DFT results

- Sc$_{4}$AsS$_{2}$ [Cmcm]: DFT-PBEsol unit-cell volume 519.3 Å³, number of atoms in the cell 28, volume per atom 18.55 Å³